Within r2SCAN with HSE06 band edges, a Cu antisite on the Ga site (Cu$_{Ga}$) in CuGa$_{3}$As$_{2}$Se$_{2}$ (P$\bar{4}$m2) (Wyckoff 1d, x = 0, y = 0, z = 0.5, most favourable chemical potentials for this defect) (remark: further charges may be stable) is found to have a formation energy with Fermi level at valence band top (charge 0) of 1.30 eV, a formation energy with Fermi level at valence band top (charge -1) of 1.35 eV and a formation energy with Fermi level at valence band top (charge -2) of 1.55 eV.